DFT results

r2SCAN gives rhombohedral SrPd₄Zn₂Al (#166) a mean Bader basin volume V_Bader of Sr of 19.7 Å3, a mean Bader basin volume V_Bader of Pd of 21.9 Å3, a mean Bader basin volume V_Bader of Zn of 14.3 Å3 and a mean Bader basin volume V_Bader of Al of 6.1 Å3.
r²SCAN+rVV10 gives monoclinic Sr₆As₂PI₃ (#12) a mean Bader basin volume V_Bader of Sr of 21.0 Å3, a mean Bader basin volume V_Bader of As of 46.4 Å3, a mean Bader basin volume V_Bader of P of 43.8 Å3 and a mean Bader basin volume V_Bader of I of 52.5 Å3.
r2SCAN predicts that tetragonal SrMg₂In₂ (#139) has a mean Bader basin volume V_Bader of Sr of 22.4 Å3, a mean Bader basin volume V_Bader of Mg of 9.9 Å3 and a mean Bader basin volume V_Bader of In of 49.2 Å3.
r2SCAN gives tetragonal SrPd₄As₃ (#123) a mean Bader basin volume V_Bader of Sr of 17.8 Å3, a mean Bader basin volume V_Bader of Pd of 18.6 Å3 and a mean Bader basin volume V_Bader of As of 19.2 Å3.